DFT results

Within r²SCAN, SrW4Ge (Pmma) is found to have a cell volume V of 1459 Å³ and a number of atoms in the cell of 72.